DFT results

Crystal & Space group & Theory & Remark & Result \\
\hline
CePO4 & P21/c & HSE06+D3 & - & cell volume V 294.5 Å³; number of formula units Z 4 \\
Sr4PbO5 & #12 & r2SCAN+rVV10 & - & unit cell volume (20 atoms) 341.2 Å³ \\
Fe5Ni2 & #12 & PBEsol & - & unit cell volume (14 atoms) 153.9 Å³ \\
Mn6Cu2In & #71 & SOGGA11 & not the ground state; doubtful & volume of the unit cell (Z = 2) 233.8 Å³ \\
ZrNbTi2Si4 & Pmm2 & PET-MAD-S 1.6 (machine-learned potential) & - & cell volume 127.7 Å³; number of atoms in the cell 8 \\
A-lanthana & - & optB88-vdW & - & conventional cell volume 83.09 Å³; number of formula units Z 1 \\
cubic silicon pyrophosphate & #205 & LAK & - & cell volume 446.8 Å³; number of formula units Z 4 \\
Hf3TeS2H3Br3 & Cm & MACE-MPA-0+D3(BJ) (machine-learned potential) & - & unit-cell volume (Z = 2) 450.0 Å³ \\
TaMnNi5Rh & #47 & MS1 & - & unit cell volume (8 atoms) 95.91 Å³ \\
Zr2NbWN4 & C2/m & SevenNet-l3i5 (machine-learned potential) & - & cell volume 184.7 Å³; number of formula units Z 2 \\
CoSi2 & P6/mmm & PBE & - & conventional cell volume 37.52 Å³; number of formula units Z 1 \\
HfVP & #139 & PBEsol & - & volume of the conventional unit cell (12 atoms) 176.2 Å³; volume per atom 14.68 Å³ \\
PtNiSi & #216 & AM05 & - & unit cell volume 170.5 Å³; number of atoms in the cell 12 \\
MoFeIrGe & #216 & rev-vdW-DF2 & not the ground state & unit cell volume 221.0 Å³; number of formula units Z 4 \\
YZr2Rh3 & #123 & r2SCAN+SOC & - & volume of the conventional unit cell (6 atoms) 111.6 Å³ \\
Ti2NbRu3 & #123 & PBE & - & cell volume V 90.34 Å³; number of formula units Z 1; volume per atom 15.06 Å³ \\
Y3Zn8 & Immm & r2SCAN & - & volume of the unit cell 417.1 Å³; number of formula units Z 2 \\
TiRu2RhAl2 & #65 & HSE06 & - & unit cell volume (12 atoms) 161.8 Å³ \\
YCrTeO6 & #163 & r2SCAN+U & - & unit-cell volume 220.9 Å³; number of atoms in the cell 18 \\
Ge5Si2C & #35 & LDA & - & cell volume (16 atoms) 289.7 Å³ \\
CdSbSe2I & #12 & r2SCAN & - & cell volume V (Z = 4) 593.0 Å³ \\
3R beta-indium(III) selenide & - & optB86b-vdW & - & unit cell volume (hexagonal axes, Z = 3) 381.1 Å³ \\
LuLaSn6 & P4/mmm & SevenNet-0 (machine-learned potential) & - & unit cell volume 214.1 Å³; number of formula units Z 1; volume per atom 26.77 Å³ \\
LaRu2FeO6 & #146 & PBEsol & doubtful & unit-cell volume (hexagonal axes, 30 atoms) 338.9 Å³ \\
A15 Ti3Ir & - & MACE-MPA-0 (machine-learned potential) & - & unit-cell volume (8 atoms) 122.9 Å³ \\
Pb4CGe3 & Amm2 & MACE-MPA-0 (machine-learned potential) & - & unit cell volume 454.4 Å³; number of formula units Z 2 \\
CaSnHfTiO6 & #216 & PBEsol & - & unit cell volume (Z = 4) 502.3 Å³; volume per atom 12.56 Å³ \\
TaN (tantalum nitride) & #187 & r2SCAN & - & unit-cell volume 197.6 Å³; number of atoms in the cell 18 \\
Hf2ZrSnS8 & #3 & r2SCAN+D3(BJ) & - & unit cell volume 272.1 Å³; number of atoms in the cell 12; volume per atom 22.68 Å³ \\
InGa3O6 & #8 & MACE-MPA-0 (machine-learned potential) & - & unit cell volume (20 atoms) 244.9 Å³ \\
Li2TlAsBr6 & #148 & r2SCAN+rVV10+SOC & - & unit cell volume (hexagonal axes, Z = 3) 893.7 Å³ \\
Ag2CuSn & I-4m2 & rVV10 & - & cell volume 147.1 Å³; number of formula units Z 2 \\